Computed values

compound, symmetry, theory, r²SCAN bandgap including SOC [eV]
C₈H₁₀N₄O₄, P-1, r²SCAN + SOC, 2.84
imiterite Ag₂HgS₂, -, r²SCAN + SOC, 0.88